Q: What does DFT-PBEsol give for Be2S3SeZn2 (space group Cm)?
A: The volume of the unit cell is 275.8 Å³ and the number of formula units Z is 2.

Q: What does DFT-PBE give for AlGa5Sb6 (space group C222)?
A: The volume of the unit cell (Z = 2) is 721.8 Å³.

Q: What does DFT-PBEsol give for CoFeNi6 (space group P4/mmm)?
A: The conventional cell volume (8 atoms) is 84.06 Å³.

Q: What does BEEF-vdW give for AgTe2Tl (space group I-4m2)?
A: The unit-cell volume is 253.2 Å³ and the number of formula units Z is 2.

Q: What does DFT-HSE06 give for Al3Sb3Se2Zn2 (space group R3m)?
A: The unit cell volume (hexagonal axes, Z = 3) is 813.6 Å³.

Task: estimate the r2SCAN+rVV10 result for ScAgHfS4 (space group Imma).
Answer: unit cell volume (28 atoms) 604.9 Å³

Task: estimate the DFT-PBEsol result for Ga2ScBN4 (space group Pm).
Answer: unit cell volume (8 atoms) 84.81 Å³

Task: estimate the SOGGA result for CuIn4 (space group Pm-3m).
Answer: unit cell volume 124.7 Å³, number of atoms in the cell 5 and volume per atom 24.93 Å³

Task: estimate the rigid-ion Morse (force field) result for Ca3O4Zn (space group Imm2) (remark: doubtful: it relaxed to a cell whose proportions differ from the given one's by over 8%).
Answer: volume of the conventional unit cell (Z = 2) 245.4 Å³

Task: estimate the DFT-PBEsol result for Al2Cd5 (space group C2/c).
Answer: volume of the unit cell (Z = 4) 560.5 Å³

Q: What does DFT-r2SCAN give for Ag9In2Sn (space group P2/m)?
A: The unit cell volume (12 atoms) is 222.1 Å³.

Task: estimate the PET-OMat-S+D3(BJ) (machine-learned potential) result for Ba3O9Ti2Zr (space group Cmmm).
Answer: volume of the unit cell 406.5 Å³ and number of atoms in the cell 30

Task: estimate the SevenNet-l3i5+D3(BJ) (machine-learned potential) result for CdCl3Rb (space group Pm-3m).
Answer: unit cell volume (5 atoms) 142.3 Å³ and volume per atom 28.46 Å³

Task: estimate the DFT-r2SCAN result for Na4Ga3Si3O12Cl (space group P-43n).
Answer: cell volume 714.8 Å³ and number of atoms in the cell 46

Q: What does r2SCAN+D3(BJ)-ATM give for AgAl2SiSr (space group Imm2)?
A: The unit cell volume (Z = 2) is 205.1 Å³.

Task: estimate the DFT-PBE result for Hg2Na3 (space group P42/mnm).
Answer: cell volume V 577.0 Å³, number of formula units Z 4 and volume per atom 28.85 Å³